First-principles data

compound & symmetry & functional & result \\
\hline
FeSi2 & Fm-3m & DFT-r2SCAN & cell volume V (Z = 4) 154.8 Å³ \\
LiZn$_7$ & No. 225 & DFT-r2SCAN & cell volume V 449.6 Å³; number of atoms in the cell 32 \\
CuAgZnBr4 & P1 & GFN1-xTB (tight binding) & cell volume V 207.0 Å³; number of atoms in the cell 7; volume per atom 29.57 Å³ \\
LaZnInGa2 & Imm2 & DFT-r2SCAN & cell volume V 214.9 Å³; number of formula units Z 2; volume per atom 21.49 Å³ \\
In$_4$AlSb$_5$ & No. 8 & SevenNet-l3i5 (machine-learned potential) & cell volume V 703.9 Å³; number of formula units Z 2 \\
Ba4ZrW2O12 & R-3m & DFT-r2SCAN & cell volume V (hexagonal axes, 57 atoms) 854.4 Å³ \\
pyrite-type PtSb$_2$ & No. 205 & SevenNet-0 (machine-learned potential) & cell volume V 282.6 Å³; number of atoms in the cell 12; volume per atom 23.55 Å³ \\
LaNbMnGe2 & I-4m2 & PET-OMat-S (machine-learned potential) & cell volume V (10 atoms) 202.1 Å³ \\